[r²SCAN+rVV10] Rb2TlLuBr6 (Fm-3m): conventional cell volume = 1577 Å³, number of formula units Z = 4
[DFT-r2SCAN] Ta4MgN3 (P6_3/mmc): unit cell volume (Z = 2) = 202.2 Å³, volume per atom = 12.64 Å³
[r²SCAN+D3(BJ)] YSc2InN4 (I-4m2): conventional cell volume (16 atoms) = 198.8 Å³
[DFT-PBE] Mn6O (P-31m): cell volume (7 atoms) = 71.56 Å³
[r²SCAN+D3(BJ)] GeSiC2 (P-6m2): unit-cell volume (4 atoms) = 59.91 Å³
[DFT-r2SCAN] Hg2Cd3S5 (R3m): volume of the conventional unit cell (hexagonal axes) = 769.5 Å³, number of atoms in the cell = 30
[DFT-r2SCAN] Ga3ZnMn4 (P4/mmm): unit cell volume = 113.0 Å³, number of formula units Z = 1, volume per atom = 14.12 Å³
[DFT-r2SCAN] InAu (P6_3/mmc): unit cell volume (4 atoms) = 89.40 Å³